DFT results

crystal; symmetry; system; observed; functional; result
NiS2; Pnnm; on the lattice of NiSe2; -; r2SCAN; minimum optical phonon frequency ω_min at the Γ point (imaginary modes negative) 53.82 cm⁻¹
tetragonal Au₄BC; P4/mmm; -; -; PBEsol; minimum optical phonon frequency ω_min at the Γ point (imaginary modes negative) -198.8 cm⁻¹
Ba3SrTa2O9; P-3m1; -2% biaxial strain in the (0001) plane; -; r2SCAN; "minimum optical phonon frequency ω_min at the Γ point (imaginary modes negative) -81.16 cm⁻¹; relative permittivity ε_r (electronic contribution, averaged over directions) 4.079; n_∞ (orientational average) 2.020; double refraction (n_e − n_o) -0.057"
monoclinic Ga₂BNP₂; Cm; -; -; HSE06; minimum optical phonon frequency ω_min at the Γ point (imaginary modes negative) 133.5 cm⁻¹
GaAlNSb; P-4m2; -; -; r2SCAN; minimum optical phonon frequency ω_min at the Γ point (imaginary modes negative) -64.90 cm⁻¹
trigonal ordered CrS₁.₅Se₀.₅; P3m1; P = 4 GPa; -; rVV10; minimum optical phonon frequency ω_min at the Γ point (imaginary modes negative) 39.16 cm⁻¹
delafossite copper(I) aluminate; R3̄m; -; thermal conductivity 3.5 W/(m K) (delafossite, 298 K); PET-OMat-S (machine-learned potential); "minimum optical phonon frequency ω_min at the Γ point (imaginary modes negative) 145.6 cm⁻¹; average lattice thermal conductivity at 300 K 48.51 W/mK; κ_ph(300 K) perpendicular to the c axis 42.44 W/mK; lattice thermal conductivity κ_L along c at 300 K 60.64 W/mK; directionally averaged lattice thermal conductivity at 300 K without isotope scattering 49.12 W/mK"
tetragonal Sc₃Co₂Ga; P4/mmm; -; -; HSE06; minimum optical phonon frequency ω_min at the Γ point (imaginary modes negative) 117.3 cm⁻¹